First-principles data

Compound & Symmetry & Theory & Result \\
\hline
hexagonal GaScO3 & P63/mmc, hexagonal & PET-MAD-S 1.6 (machine-learned potential) & unit cell volume (Z = 2) 115.3 Å³ \\
monoclinic ErSc3O6 & Cc, monoclinic & DFT-PBEsol & cell volume V 985.6 Å³; number of atoms in the cell 80 \\